DFT results

MACE-MPA-0 (machine-learned potential) gives wurtzite InSb a unit-cell volume (Z = 2) of 144.4 Å³ and a volume per atom of 36.09 Å³.

BEEF-vdW gives GaHg3Ba2 (Pmm2, No. 25) a unit cell volume of 199.9 Å³, a number of atoms in the cell of 6 and a volume per atom of 33.32 Å³.